According to r²SCAN, from the optical spectrum, ScMg3Pt4 (Im-3m) has a plasma energy of the free electrons of 5.83 eV. According to r²SCAN+rVV10, from the optical spectrum, MgIn2Te (magnesium indium telluride) (P4/mmm) has a plasma energy of the free electrons of 5.54 eV. At the r²SCAN, from the optical spectrum level, the Ca-Ga compound CaGa4 (I4/mmm) shows a plasma energy of the free electrons of 5.07 eV. At the PBEsol, from the optical spectrum level, Cd12Si23C23 (P3m1) (wavelength: 450, thickness: 10) shows a plasma energy of the free electrons of 3.10 eV. According to r²SCAN, from the optical spectrum, TaRuPt4Si (tantalum ruthenium platinum silicide) (P4/mmm) (wavelength: 633, thickness: 10) has a plasma energy of the free electrons of 3.26 eV. At the r²SCAN, from the optical spectrum level, BiSb (bismuth antimonide) (Amm2) shows a plasma energy of the free electrons of 7.17 eV. At the r²SCAN, from the optical spectrum level, ZrMoSi (Pnma) shows a plasma energy of the free electrons of 3.03 eV. At the r²SCAN+rVV10, from the optical spectrum level, Sr14C38P7 (P-3) (wavelength: 633, thickness: 10) shows a plasma energy of the free electrons of 3.64 eV. According to r²SCAN, from the optical spectrum, the Pt-Ga-Al compound Pt3Ga2Al4 (P-3m1) has a plasma energy of the free electrons of 7.74 eV. According to r²SCAN, from the optical spectrum, CaNiAs (I41md) has a plasma energy of the free electrons of 3.78 eV. According to r²SCAN+rVV10, from the optical spectrum, Ba2As (barium arsenide) (I4/mmm) has a plasma energy of the free electrons of 2.43 eV. According to PBE, from the optical spectrum, Li2CaC6P (P3m1) (wavelength: 633, thickness: 10) has a plasma energy of the free electrons of 3.92 eV. At the r²SCAN, from the optical spectrum level, ordered AuGa0.5Al1.5 (I-42d) shows a plasma energy of the free electrons of 7.52 eV. According to r²SCAN+rVV10, from the optical spectrum, CuTe (copper telluride) (F-43m) has a plasma energy of the free electrons of 6.00 eV. According to r²SCAN+rVV10, from the optical spectrum, Cu4Te4I (Immm) has a plasma energy of the free electrons of 5.40 eV.